DFT results

Formula; Symmetry; Method; Fermi-level DOS projected onto Hf 5d orbitals (per eV per Hf atom); Fermi-level DOS projected onto Ti 3d orbitals (per eV per Ti atom)
Hf5Ti; P-62m; r2SCAN; 0.57; 0.84